Simulation summary

Q: What does DFT (r2SCAN) give for MnRh2In [P4/mmm] (+2% biaxial strain in the (001) plane)?
A: The lattice strain perpendicular to the (001) planes is -1.933 %.